Simulation summary

We ran DFT (r2SCAN) on Y3Sc2AlN6(010) surface in #12 (14.7 Å film) and found that its calculated minimum vertical band gap is 0.845 eV.
We ran hybrid DFT (HSE06) on La2SiO5 in #15 (+3% biaxial strain in the (001) plane, other dimensions held) and found that its calculated minimum vertical band gap is 5.490 eV.